r²SCAN gives 2H-aluminum phosphide a volume of the conventional unit cell of 81.97 Å³, a number of atoms in the cell of 4 and a volume per atom of 20.49 Å³.
MACE-MPA-0 (machine-learned potential) gives LuF3 (lutetium fluoride) [Pm-3m, #221] a volume of the conventional unit cell of 76.66 Å³, a number of atoms in the cell of 4 and a volume per atom of 19.16 Å³.
LDA gives InAlO2 [P63/mmc, #194] a volume of the conventional unit cell of 91.08 Å³ and a number of formula units Z of 2.
GGA-PBE gives ZrGa2-type TiAl2 a volume of the conventional unit cell of 191.7 Å³, a number of formula units Z of 4 and a volume per atom of 15.97 Å³.
LDA predicts that Cd3Br4Cl2 [P-1, #2] has a volume of the conventional unit cell (9 atoms) of 236.7 Å³.
r²SCAN gives Nb2TiTa2C5 [R3m, #160] a volume of the conventional unit cell (hexagonal axes, 30 atoms) of 330.4 Å³.
MACE-MPA-0 (machine-learned potential) gives ordered In0.75Ga0.25P0.75As0.125Sb0.125 [Cm, #8] a volume of the conventional unit cell of 850.2 Å³ and a number of atoms in the cell of 32.
GFN1-xTB (tight binding) gives W3PtS6Se2 [P3m1] a volume of the conventional unit cell of 198.5 Å³, a number of formula units Z of 1 and a volume per atom of 16.54 Å³.
r²SCAN+rVV10 predicts that Fr4RbP4 [Cm, #8] has a volume of the conventional unit cell (Z = 2) of 658.6 Å³.
r²SCAN gives Cs2Ba2BiI3 [R-3m] a volume of the conventional unit cell (hexagonal axes) of 1257 Å³ and a number of formula units Z of 3.
HSE06 gives MgGeAsP [I212121, #24] a volume of the conventional unit cell of 371.5 Å³ and a number of formula units Z of 4.
HSE06 gives KF3 [R-3m, #166] a volume of the conventional unit cell (hexagonal axes, 12 atoms) of 262.1 Å³.